Calculations on Cd3ZnTeSe3 (R3m, rhombohedral) with HSE06@PBE yield a theoretical band gap of 1.26 eV.

With PBEsol, we obtain for RbAg3Cl4 (Pm-3m, cubic) (remark: doubtful: the cell and its end members may not have kept one structure) an energy of mixing from RbCl and AgCl in the Fm-3m structure of 138.0 meV/atom.

Calculations on Ti3Tc3Ge2Si (P-62m, hexagonal) with r²SCAN yield an energy of formation of -0.81 eV/atom.

With r2SCAN+rVV10, we obtain for HgAlS2 (P-1, triclinic) a density of 5.06 g/cm³ and a cohesive energy of 3.46 eV/atom.